Computed values

According to r²SCAN and r²SCAN+rVV10, C12H24Br2CaN6O7 in C2 has an optical permittivity ε$_{opt}$ of 2.59, a refraction index of 1.61, a Δn of 0.113, a reflectance in the transparent region below the gap of 0.055, an α$_{e}$ of 42.5 Å³ per formula unit and a wavenumber of the highest-lying longitudinal polar phonon of 3683 cm-1. According to HSE, Sr$_{3}$Mn$_{2}$WO$_{9}$ in P-3m1 has a magnitude of the largest Mn magnetic moment within atomic spheres of 3.49 Bohr magnetons.